DFT results

Hf₂Fe₂Ir₄CoNi₃Ga₄ (#42) / PET-OMat-S (machine-learned potential) / volume: 14.0 Å³/atom
Ni₂IrSn₄ (#12), recoil-free γ-ray resonance absorption by iridium-193 / r²SCAN / Ir IS vs. Ir metal: -0.36 mm/s
Tb3WO6(BO3) (P63), B vacancy, in the growth that favours it most / r2SCAN with HSE06 band edges (remark: further charges may be stable) / formation energy (charge -3, Fermi level at VBM): 11.02 eV
Na₄TeO₅ (#2) / HSE / calculated lowest direct bandgap: 4.16 eV
BiGaO₃ (#26) / r²SCAN / stiffness matrix element C44: 48.4 GPa / stiffness matrix element C55: 59.4 GPa / stiffness matrix element C66: 84.7 GPa
Ta₃Ge (#82), isolated P impurity / r²SCAN (remark: it replaces Ge; with a chemical potential of -1.24 eV for the replaced atom) / solution enthalpy referenced to the pure solute element: -2.59 eV
MgZn₂O₃ (#156) / PET-OMAD-S (machine-learned potential) / volume: 11.8 Å³/atom
silver(II) oxide (100) (#84) / r²SCAN / WF: 5.68 eV
ErAc2ScO6 (P21/c) / r²SCAN (remark: 4f levels left out) / calculated lowest direct bandgap: 4.96 eV / calculated band gap with SOC: 4.90 eV / calculated lowest direct energy gap with spin–orbit effects: 4.90 eV
Ag₂Li₂TiS₄ (#121) / GGA-PBEsol / onset of the high-absorption region (α ≥ 10/μm): 2.200 eV / reflectivity R(λ = 589 nm): 31.69 % / index of refraction at 589 nm: 3.549 / extinction coefficient at 589 nm: 0.299 / index of refraction at 193 nm: 2.041 / extinction coefficient at 193 nm: 0.999
YNbPd₂Se₅ (#25) / r2SCAN+rVV10 / energy relative to the most stable decomposition products: 81 meV/atom / DOS at the Fermi level: 0.27 per eV per atom
A-site-ordered spinel CuGaCr₄S₈ / r2SCAN shifted to the HSE06 gap / long-wavelength refractive index: 2.98 / electronic part of the relative permittivity (εel): 8.88 / index of refraction at 589 nm: 3.56 / E_onset (direct absorption, α = 1/μm): 1.78 eV / calculated optical absorption onset relative to Eg: 0.15 eV / E_onset (direct absorption, α = 10/μm): 2.45 eV
Zr₆Fe₂Ga (#71) / r²SCAN / DOS(EF): 0.88 per eV per atom
Cu₂HgSiSTe₂Se (#8), +2.4% shear strain between [001] and [010] / SOGGA (remark: without LO-TO splitting) / highest phonon wavenumber at q = 0 (without LO–TO splitting): 453 cm-1
Cr₃MnIr₁₂ (#123) / r²SCAN / Fermi-level density of states g(EF) in the presence of SOC: 0.69 per eV per atom / cohesive energy per atom with spin-orbit coupling (SOC): 5.90 eV per atom
AgGeF₃ (#62) / r²SCAN / volume: 16.5 Å³/atom